DFT results

r2SCAN run on HfS (Fm3̄m, cubic) finished: crystal density = 10.26 g/cc, ΔE vs. competing phases = 445 meV/atom, cohesive energy (E_coh) = 5.94 eV per atom, total DOS at the Fermi energy = 0.58 per eV per atom
r²SCANh run on Cu₆Cd₆Al₆GeS₁₇ (Cm, monoclinic) finished: crystal density = 4.09 g/cc
r²SCAN+rVV10 run on Mn₃S₄ (Cmmm, orthorhombic) finished: crystal density = 3.92 g/cc, cohesive energy (E_coh) = 4.20 eV per atom, total DOS at the Fermi energy = 0.385 per eV per atom
r²SCAN+rVV10 run on non-crystalline ZrO₂-Ta₂O₅-SiO₂ (molar ratio 46.3:22:31.7) (remark: a learned potential made the glass) finished: mass per unit volume = 5.383 g/cc, Young modulus = 87.505 GPa, average coordination number of the cations = 5.321, average bond length = 1.959 angstrom, formation energy = -3.201 eV per atom
r2SCAN run on CaMg₂Pt (Cmcm, orthorhombic) finished: crystal density = 5.200 g/cc, average distance from each atom to its closest neighbor = 2.809 angstrom, cell length a = 4.266 angstrom, lattice parameter b = 10.55 angstrom, unit-cell edge length c = 8.054 angstrom, average Pt-site bond length (9 nearest neighbors) = 2.848 angstrom
r2SCAN run on UCo₄B₄ (P4₂/nmc, tetragonal) finished: crystal density = 9.78 g/cc; vs measured: density = 9.39 g/cm³ (CeCo4B4 type, X-ray diffraction)
r2SCAN run on ZnAu₂Sn (Pm, monoclinic) finished: crystal density = 12.25 g/cc, average distance from each atom to its closest neighbor = 2.696 angstrom, cell length a = 3.680 angstrom, lattice parameter b = 3.983 angstrom, unit-cell edge length c = 5.401 angstrom, conventional-cell β = 98.24 deg
r2SCAN run on TaNb₂Mo₃ (Cmmm, orthorhombic) finished: crystal density = 10.86 g/cc, average distance from each atom to its closest neighbor = 2.785 angstrom, cell length a = 4.553 angstrom, lattice parameter b = 13.66 angstrom, unit-cell edge length c = 3.220 angstrom, mean interatomic distance between tantalum and its 8 nearest neighbouring atoms = 2.790 angstrom
r2SCAN run on Al2TaO5 (R-3m) finished: crystal density = 5.54 g/cc, ΔE vs. competing phases = 350 meV/atom, cohesive energy (E_coh) = 6.48 eV per atom, total DOS at the Fermi energy = 0.23 per eV per atom
SCAN run on ScZnIn (F4̄3m, cubic) finished: crystal density = 5.96 g/cc, total DOS at the Fermi energy = 0.22 per eV per atom
r2SCAN run on MgHg₂CdSe₄ (I4̄2m, tetragonal) finished: crystal density = 6.22 g/cc, ΔE vs. competing phases = 14 meV/atom, cohesive energy (E_coh) = 2.40 eV per atom
r2SCAN run on Mg₂Co₂Ge (P4/mbm, tetragonal) finished: crystal density = 5.27 g/cc
r2SCAN run on delta′-NbN finished: crystal density = 8.33 g/cc, cohesive energy (E_coh) = 6.92 eV per atom, total DOS at the Fermi energy = 0.172 per eV per atom; vs measured: NbN (NaCl type, Fm-3m): cohesive energy = 7.405 eV per atom; NbN (hexagonal): density = 8.4 g/cm³
HSE06 run on Mg3ZnS3Te (R3m) finished: crystal density = 3.085 g/cc, average distance from each atom to its closest neighbor = 2.455 angstrom, cell length a = 8.185 angstrom, unit-cell edge length c = 10.08 angstrom, average Mg-site bond length (4 nearest neighbors) = 2.534 angstrom
r2SCAN run on Li₂Sr₃Bi₄O₁₂ (P1, triclinic), nonmagnetic calculation finished: crystal density = 7.10 g/cc, cohesive energy (E_coh) = 4.32 eV per atom
r2SCAN run on HgIn₂GeAs₄ (I4̄, tetragonal) finished: crystal density = 6.18 g/cc, ΔE vs. competing phases = 46 meV/atom, cohesive energy (E_coh) = 2.75 eV per atom, total DOS at the Fermi energy = 0.00 per eV per atom
HSE06 run on SnB₂TiS₆ (R3̄, rhombohedral) finished: crystal density = 3.120 g/cc, average distance from each atom to its closest neighbor = 1.982 angstrom, cell length a = 5.980 angstrom, unit-cell edge length c = 19.62 angstrom, mean distance between the S site and its first-shell neighbors = 1.812 angstrom
optB86b-vdW run on moissanite-6H (SiC) finished: crystal density = 3.18 g/cc, ΔE vs. competing phases = -265 meV/atom; vs measured: density = 3.2 g/cm³ (α (6H))
r²SCAN+U run on FeO (C2/c, monoclinic) finished: crystal density = 5.79 g/cc, ΔE vs. competing phases = 10 meV/atom; vs measured: FeO (wustite, Fm-3m): density = 5.956 g/cm³ (from cell volume)
r²SCAN+D4 run on MoO₂ (P6₃/mmc, hexagonal) finished: crystal density = 6.24 g/cc, ΔE vs. competing phases = 90 meV/atom; vs measured: MoO2 (monoclinic (distorted rutile), P21/c): density = 6.5 g/cm³
r2SCAN run on CsCl-type SrO finished: crystal density = 5.76 g/cc, ΔE vs. competing phases = 381 meV/atom, cohesive energy (E_coh) = 4.91 eV per atom; vs measured: SrO (Fm-3m): cohesive energy = 5.2 eV per atom (atomization enthalpy at 298 K, from measured heats, thermochemical cycle); SrO (cubic, Fm-3m): density = 5.05 g/cm³
HSE06 run on K2SCl4 (I4/mmm) finished: crystal density = 1.960 g/cc, average distance from each atom to its closest neighbor = 2.612 angstrom, cell length a = 7.128 angstrom, unit-cell edge length c = 8.404 angstrom, average S-site bond length (4 nearest neighbors) = 2.342 angstrom
r²SCAN+rVV10 run on CdTe (Pnma, orthorhombic) finished: crystal density = 5.60 g/cc, ΔE vs. competing phases = 38 meV/atom, cohesive energy (E_coh) = 2.38 eV per atom; vs measured: CdTe (phase not stated): density = 5.87 g/cm³ (4 K); CdTe (zincblende, F-43m): cohesive energy = 2.08 eV per atom
r2SCAN run on Sr₃Cu₃(PO₄)₄ (C2/c, monoclinic) finished: crystal density = 4.03 g/cc
r2SCAN run on ordered Sn₀.₇₅Ge₁.₂₅O₃ (R3̄, rhombohedral) finished: crystal density = 5.03 g/cc, ΔE vs. competing phases = 21 meV/atom, cohesive energy (E_coh) = 4.80 eV per atom
r²SCAN+rVV10 run on non-crystalline ZrO₂-Ta₂O₅-La₂O₃ (molar ratio 77.3:12.3:10.4) (remark: a learned potential made the glass) finished: mass per unit volume = 6.183 g/cc, Young modulus = 118.629 GPa, average coordination number of the cations = 6.541, average bond length = 2.183 angstrom, formation energy = -3.566 eV per atom
r²SCAN+rVV10 run on Hg₂InSb₅ (Cm, monoclinic) finished: crystal density = 8.12 g/cc, ΔE vs. competing phases = 192 meV/atom, cohesive energy (E_coh) = 2.12 eV per atom, total DOS at the Fermi energy = 0.50 per eV per atom
r²SCAN+rVV10 run on non-crystalline S₃₅Si₃₃Ge₃₂ (remark: a learned potential made the glass) finished: mass per unit volume = 3.105 g/cc, Young modulus = 53.143 GPa, mean coordination number = 3.277, average bond length = 2.321 angstrom, formation energy = -0.162 eV per atom
r2SCAN run on Na₃W₇N₁₂ (P3̄1m, trigonal) finished: crystal density = 10.57 g/cc, ΔE vs. competing phases = 3 meV/atom, cohesive energy (E_coh) = 5.87 eV per atom, total DOS at the Fermi energy = 0.25 per eV per atom
r2SCAN run on ZrNiIr (P6₃/mmc, hexagonal) finished: crystal density = 12.66 g/cc, ΔE vs. competing phases = -11 meV/atom, cohesive energy (E_coh) = 6.53 eV per atom, total DOS at the Fermi energy = 0.53 per eV per atom
r²SCAN+U run on CoRh5V6O24 (P1) finished: crystal density = 5.65 g/cc, ΔE vs. competing phases = 32 meV/atom, total DOS at the Fermi energy = 0.22 per eV per atom
r²SCAN+U run on In2VF4 (Pbam) (remark: elastically unstable) finished: crystal density = 4.68 g/cc